First-principles data

When intermetallic SrZn2(10-10) (space group No. 194) (t_film = 15.0 Å) is calculated with r2SCAN, the calculated band gap is 0.00 eV.

When C6H10Cl6O2 (space group P21/c) is calculated with HSE06, the calculated band gap is 5.30 eV.

We ran HSE06 on the cesium copper fluoride CsCu2F5 (space group No. 14) and found that its calculated band gap is 4.54 eV.

When Na3Sc2PuSe6 (space group C2/m) is calculated with HSE06, the calculated band gap is 1.91 eV.

We ran r2SCAN+rVV10 on the cesium silver bromide Cs3Ag2Br7 (space group No. 139) and found that its calculated band gap is 0.00 eV.

When LiAgB2S4 (space group No. 82) (shear strain of +2.25% between the [110] and [001] directions) is calculated with TPSSh, the calculated band gap is 2.77 eV.

When the aluminum chromium niobium oxide AlCrNbO6 (space group No. 102) is calculated with HSE06, the calculated band gap is 1.65 eV.

We ran HSE06 on the hafnium zirconium nitride Hf2ZrN4 (space group No. 63) and found that its calculated band gap is 0.73 eV.

When the sodium manganese tin chloride Na2MnSnCl6 (space group No. 146) is calculated with PBEsol+SOC, the calculated band gap is 1.83 eV.

When intermetallic Y4Mg3Ir2 (space group No. 10) is calculated with r2SCAN, the calculated band gap is 0.00 eV.

We ran HSE06 on BaSe2S (space group P-421m) and found that its calculated band gap is 1.92 eV.

We ran r2SCAN on Hf3Ru2Au (space group P4/mmm) and found that its calculated band gap is 0.00 eV.

When the calcium zirconium palladium oxide Ca2ZrPdO6 (space group No. 225) (fixed Ba2ZrPdO6 cell) is calculated with r2SCAN, the calculated band gap is 1.47 eV.

We ran HSE06 on Heusler Cu2ZnAl and found that its calculated band gap is 0.00 eV.

When the platinum copper germanide Pt3Cu6Ge (space group No. 65) is calculated with r2SCAN+rVV10, the calculated band gap is 0.00 eV.

When intermetallic YZr2Zn(110) (space group No. 99) (t_film = 4.6 Å) is calculated with HSE06, the calculated band gap is 0.00 eV.

When the (100) surface of YScTe (space group P4/nmm) (12.6 Å film) is calculated with HSE06, the calculated band gap is 0.00 eV.

When Ca4P2Te (space group No. 227) is calculated with HSE06, the calculated band gap is 2.27 eV.

We ran PBEsol on intermetallic HfZrZn2Ga4 (space group No. 139) (+1% equibiaxial strain in (110)) and found that its calculated band gap is 0.00 eV.

When Hf2BiN (space group P63/mmc) is calculated with LDA, the calculated band gap is 0.00 eV.

We ran PBEsol on intermetallic Cd2YAg (space group No. 44) and found that its calculated band gap is 0.00 eV.

When HgAsP (space group No. 92) is calculated with HSE06, the calculated band gap is 1.32 eV.

When Nb3SeTe8 (space group No. 12) (shear strain of +2.25% between the [100] and [010] directions) is calculated with rVV10, the calculated band gap is 0.00 eV.

We ran r2SCAN+rVV10 on La6Bi2AsSe3 (space group No. 12) and found that its calculated band gap is 0.00 eV.

When the manganese gold fluoride MnAuF6 (space group No. 15) is calculated with HSE06, the calculated band gap is 2.11 eV.

When the barium zinc silver germanide BaZnAgGe2 (space group No. 119) is calculated with r2SCAN+D3(BJ), the calculated band gap is 0.00 eV.

We ran HSE06 on C30H32N6NiO4P2S4 (space group No. 2) and found that its calculated band gap is 1.68 eV.

We ran optB88-vdW on the cadmium oxide CdO (space group No. 156) and found that its calculated band gap is 0.00 eV. Experiment gives CdO (Fm-3m) an optical gap of 2.5 eV.

We ran DD-r2SCANH on Na3TaSSe3 (space group R3m) and found that its calculated band gap is 5.69 eV.

We ran evGW0@PBEsol on the sodium yttrium bismuth oxide Na2YBiO4 (space group No. 10) (at a pressure of 7.5 GPa) and found that its calculated band gap is 3.57 eV.

When the cesium thallium fluoride Cs3TlF4 (space group No. 160) (+2% (0001) biaxial strain, out-of-plane dimension fixed) is calculated with GW (G0W0 from r2SCAN), the calculated band gap is 6.69 eV.

We ran r2SCAN on In2Mo3O12 (space group Pbcn) and found that its calculated band gap is 4.44 eV.